Formula & Space group & System & observed & Theory & Remark & Result \\
\hline
hexagonal Al$_{5}$O$_{8}$ & P6$_{3}$mc & - & - & r2SCAN & - & density 3.67 g/cm³ \\
tetragonal ZnBeO$_{2}$ & I$\bar{4}$2d & evaluated at temperature T = 600 K & - & r2SCAN & - & frequency below which heat is carried in 100 nm grains (50%) 103 cm-1; frequency below which heat is carried in 100 nm grains (90%) 500 cm-1 \\
NaAlSe2 & I4/mcm & (100) surface, 11.3 Å film & - & HSE06 & - & surface energy 0.14 J/m2 \\
orthorhombic Ba$_{2}$BiAlS$_{5}$ & Cmc2$_{1}$ & - & - & r²SCAN+rVV10 & - & bulk over shear modulus 1.99; longitudinal sound speed 4.12 km/s; transverse sound speed 2.26 km/s; mean sound speed 2.52 km/s; Debye temperature 251 K; minimum lattice thermal conductivity 0.54 W/(m K) \\
Ti3In & I4/mmm & - & - & PBEsol & - & resistivity times mean free path, ρλ (in the basal plane) 11.10 10⁻¹⁶ Ω m²; resistivity times mean free path, ρλ (along c) 38.80 10⁻¹⁶ Ω m²; energy relative to the Pm-3m structure -2.68 meV/atom \\
orthorhombic NH$_{4}$PH$_{2}$Se$_{2}$ & Cmme & - & - & HSE06 & - & computed least direct gap 2.92 eV; computed band gap with spin-orbit coupling 2.83 eV \\
SnSi5C6 & P3m1 & -0.8% biaxial strain in the (0001) plane & - & HSE06 & - & computed smallest direct gap 3.360 eV \\
hexagonal TbAuGe & P6$_{3}$mc & mobile holes (h⁺) & - & r²SCAN + SOC & The undoped crystal's own electrons and holes change the coefficient by 10 μV/K or more up to 10²⁰ per cm³ at 300 K, up to 10²⁰ at 600 K and up to 10²⁰ at 900 K, and the second set's often at heavier doping and lower temperature too. Those values, of which some even have their sign reversed, hang on the overlap, and on giving electrons and holes the same relaxation time. r2SCAN can close a real gap. In the DFT code and without spin-orbit coupling, HSE06 gives these bands no gap & Seebeck coefficient at 600 K (doping 1e+18 per cm³) -24 μV/K; Seebeck coefficient at 600 K (doping 1e+19 per cm³) -22 μV/K; Seebeck coefficient at 600 K (doping 1e+20 per cm³) -9 μV/K; Seebeck coefficient at 600 K (doping 1e+21 per cm³) 30 μV/K \\
orthorhombic Sr$_{5}$Al$_{2}$Bi$_{6}$ & Pbam & - & - & r²SCAN+rVV10 & - & energy of formation -0.82 eV/atom \\
orthorhombic Np$_{2}$Rh$_{3}$Ir$_{3}$ & Pmmm & - & - & r2SCAN & - & net moment 0.00 μB/atom \\
tetragonal CsRbCa$_{2}$P$_{2}$ & P4mm & - & - & r2SCAN & - & volume 34.1 Å³/atom \\
TaWRu6 & P4/mmm & - & - & LDA & - & density of states within about 0.4 eV of the Fermi level 1.025 states/eV per atom \\
orthorhombic FeZr$_{6}$Cl$_{14}$ & Cmce & - & - & r²SCAN+rVV10 & - & vibrational free energy (50 K) 35 meV/atom; vibrational free energy (100 K) 31 meV/atom; vibrational free energy (200 K) 13 meV/atom; vibrational free energy (298 K) -15 meV/atom; vibrational free energy (600 K) -143 meV/atom; vibrational free energy (1000 K) -372 meV/atom \\
triclinic GaSn$_{7}$Si$_{6}$Ge$_{10}$ & P1 & two widely spaced dopants & - & HSE06 & doubtful: it includes the strain energy of another functional's geometry & interaction energy of the pair (negative for attraction) 0.157 eV \\
Pmn21 Cu3AsS4(010) on Pnma GeSe(100) & - & - & - & r²SCAN+rVV10 & - & work of separation 0.370 J/m²; shortest distance across 2.53 Å; interface dipole 0.325 eV \\
Ca4Bi6O13 & Amm2 & - & - & r2SCAN & - & energy of formation -1.99 eV/atom \\
zinc-blende InAs & F-43m & - & a = 6.06 Å (300 K) & revTPSS & - & lattice constant a 6.107 Å \\
triclinic SrCeEuNbO$_{6}$ & P$\bar{1}$ & - & - & r²SCAN+U & - & quadrupole coupling size (Eu) 276 MHz; highest NQR line (Eu) 79.0 MHz \\
Hg3TeSe2 & Cc & - & - & HSE06 & - & computed band gap 0.00 eV \\
trigonal NaLiTiF$_{6}$ & P312 & - & - & r2SCAN & - & energy of formation -3.49 eV/atom \\
tetragonal YScTa$_{2}$Ge$_{2}$ & P4mm & - & - & r2SCAN & - & colour CIELAB (L*) 75; colour CIELAB (a*) 0.00; colour CIELAB (b*) 1; colour CIELAB (C*) 1 \\
tetragonal Sc$_{4}$NbCo$_{5}$ & P4/mmm & - & - & r2SCAN & - & elastic constant (C11) 212 GPa; elastic constant (C12) 69.9 GPa; elastic constant (C13) 64.5 GPa; elastic constant (C33) 203 GPa; elastic constant (C44) 65.0 GPa; elastic constant (C66) 64.4 GPa \\
tetragonal FeGeMoO$_{6}$ & P4$_{2}$nm & evaluated at temperature T = 300 K & - & r²SCAN+U & - & lattice thermal conductivity within one 100 nm grain (a) 8.8 W/(m K); lattice thermal conductivity within one 100 nm grain (b) 8.8 W/(m K); lattice thermal conductivity within one 100 nm grain (c) 8.3 W/(m K) \\
Ba2LaPd4Sn3 & P-4m2 & - & - & r2SCAN & - & states at Fermi level with spin-orbit coupling 0.54 per eV per atom \\
rhombohedral InSe (0001)/orthorhombic Sr$_{2}$SnS$_{4}$ (010) stack & - & - & - & r²SCAN+rVV10 & - & work of separation 0.240 J/m²; shortest distance across 3.11 Å; interface dipole 0.181 eV \\
Fm-3m Rh2P(110) on Cc Cu2SnS3(010) & - & - & - & r²SCAN+rVV10 & this method failed a lab check: work of separation & work of separation 1.94 J/m² \\
tetragonal Mg$_{30}$ZnCrO$_{32}$ & P4/mmm & - & - & r²SCAN+U & - & bulk over shear modulus 1.37; longitudinal sound speed 9.37 km/s; transverse sound speed 5.70 km/s; mean sound speed 6.30 km/s; Debye temperature 889 K; minimum lattice thermal conductivity 2.6 W/(m K) \\
Ir6Zn5Sn & Immm & - & - & r2SCAN & - & colour CIELAB (L*) 73; colour CIELAB (a*) -2; colour CIELAB (b*) -1; colour CIELAB (C*) 2 \\
full-Heusler Ba$_{2}$AuSb & - & - & - & PET-OMat-S (machine-learned potential) & - & lowest optical phonon at the zone centre (negative if imaginary) 35.06 cm⁻¹ \\
SrFe3(P2O7)2 & P21/c & - & - & r²SCAN+U & - & vibrational free energy (50 K) 89 meV/atom; vibrational free energy (100 K) 88 meV/atom; vibrational free energy (200 K) 80 meV/atom; vibrational free energy (298 K) 66 meV/atom; vibrational free energy (600 K) -9 meV/atom; vibrational free energy (1000 K) -161 meV/atom \\
RbKTe5 & Cm & - & - & N12 & - & lowest optical phonon at the zone centre (negative if imaginary) 40.44 cm⁻¹ \\
CuPO3 & Pbcm & - & - & r²SCAN+rVV10 & - & mean electron mass 0.82 m_e \\